DFT results

* CsCl-type CoAl, dilute Sn dopant: r²SCAN (remark: it replaces Al; with a chemical potential of -1.07 eV for the replaced atom) solution energy E$_{sol}$ (elemental solute reference) 1.06 eV
* Li$_{5}$AsS$_{4}$Br$_{2}$ [Amm2, orthorhombic]: r²SCAN average Li Bader charge 0.90 e, average As Bader charge 1.22 e, average S Bader charge -0.98 e, average Br Bader charge -0.90 e
* ordered Cd$_{0.5}$Zn$_{0.5}$S$_{0.5}$Se$_{0.5}$ [P3m1, trigonal], -1.6% equibiaxial strain in (0001): Stillinger-Weber (force field) lowest optical phonon frequency at Γ (imaginary shown as negative) 40.21 cm^-1
* Zr6ZnN [P-1]: r²SCAN CIELAB lightness 79, a* 1, b* 1, CIELAB chroma 1